1. Cs2Ge2Se5 (P21/c): r2SCAN meta-GGA mean electron effective mass 0.51 electron masses
2. ZnPb₃S₄ (R3̄m): r2SCAN meta-GGA mean electron effective mass 0.28 electron masses